r²SCAN run on BaZnAl₂ (space group R3m) finished: width of hyperbolic range = 0.00 eV, mean interband ε2 from 800 to 2500 nm = 39
r²SCAN with HSE06 band edges run on cubic yttrium oxide, manganese at the yttrium position, Wyck. 8a, frac. coords. 0 0 0, most defect-favoring growth limit finished: formation energy with Fermi level at valence band top (charge -1) = 4.33 eV, formation energy with Fermi level at valence band top (charge -2) = 10.02 eV
r²SCAN+rVV10 run on LiYZr₂N₄ (space group R-3m) finished: volume = 12 Å³/atom
r²SCAN with HSE06 band edges run on Be2SnSiAs4 (space group I-4), Si vacancy, in the growth that favours it most (remark: further charges may be stable) finished: formation energy with Fermi level in mid gap = 1.63 eV